Simulation summary

According to r2SCAN meta-GGA, ordered Ga0.6Al0.4 (space group Fdd2) has a reflectivity (450 nm) of 90 %, a reflectivity (550 nm) of 90 %, a reflectivity (633 nm) of 90 % and a reflectivity (650 nm) of 90 %. At the r2SCAN meta-GGA level, a Ga2SiSe(101) slab (space group I-42d) (remark: may be polar) shows an E_surf of 0.85 J m⁻².